Simulation summary

rhombohedral F48 Ti7 Y1 Zn8 (space group R-3) by r2SCAN meta-GGA => cell volume V (hexagonal axes, Z = 3) 2523 Å³
tetragonal In1 Pt1 Rh2 (space group I4/mmm) by DFT (PBEsol) => volume of the conventional unit cell 121.8 Å³, number of atoms in the cell 8, volume per atom 15.23 Å³